## Bi$_{2}$MnPd$_{3}$O$_{8}$ in P-1, triclinic
r²SCAN+U results
E above hull: 0.0 meV atom⁻¹
N(E$_{F}$): 0.26 per eV per atom
band value of the electronic specific heat coefficient: 8.5 mJ/(mol K²)
ρ$_{calc}$: 8.65 g cm⁻³
spin-orbit-corrected formation energy per atom: -1.135 eV per atom